cesium tetratitanate (C2/m); r²SCAN; unit cell volume 901.8 Å³; number of formula units Z 4; volume per atom 15.03 Å³
CoNiAl2 (P2_1); PBEsol; unit cell volume 95.58 Å³; number of formula units Z 2
BaK2HfSe3S (P1); r²SCAN; unit cell volume (8 atoms) 266.6 Å³
TlBe2F5 (R3); r²SCAN+rVV10; unit cell volume (hexagonal axes) 339.4 Å³; number of formula units Z 3
In7Pb2 (P-31m); r²SCAN+SOC; unit cell volume 247.9 Å³; number of formula units Z 1
Ba8NiPt7Si8 (R3); r²SCAN; unit cell volume (hexagonal axes) 1767 Å³; number of atoms in the cell 72; volume per atom 24.54 Å³
Mn2Co3Ga (R-3m); r²SCAN; unit cell volume (hexagonal axes) 231.8 Å³; number of atoms in the cell 18
Rb2MgCdI6 (Fm-3m); r²SCAN+rVV10; unit cell volume 1594 Å³; number of formula units Z 4
MgRh2P (Cmcm); r²SCAN; unit cell volume 227.5 Å³; number of atoms in the cell 16
Ti5Ru3 (P4/mmm); r²SCAN; unit cell volume 120.5 Å³; number of formula units Z 1; volume per atom 15.06 Å³
Rb2MgH4 (I4/mmm); r²SCAN+D4; unit cell volume 238.0 Å³; number of atoms in the cell 14
Li6ZnO4 (P4_2/nmc); r²SCAN; unit cell volume (22 atoms) 194.5 Å³
β-quartz germanium dioxide; r²SCAN; unit cell volume (Z = 3) 147.8 Å³
BaSrAgBi (F-43m); r²SCAN; unit cell volume 558.4 Å³; number of atoms in the cell 16
Zr2Co2BiSb (P-4m2); PBE; unit cell volume 116.8 Å³; number of formula units Z 1
Ca3HfZr2N6 (C2/m); r²SCAN+rVV10; unit cell volume 314.1 Å³; number of atoms in the cell 24